Calculated properties

DFT-HSE06 gives chalcopyrite AgAlS2 [I-42d] a HSE06 Fermi surface complexity factor for electrons of 1, a HSE06 conduction-band effective mass in the light-mass direction of 0.24 m_0, an effective mass m* of electrons along the axis of largest mass from the HSE06 hybrid functional of 0.25 m_0, a minimum vertical separation between the two lowest conduction bands near the CBM (HSE06) of 0.58 eV, an assured HSE06 conduction-band complexity factor of 1 and an assured HSE06 electron DOS effective mass of 0.24 m_0.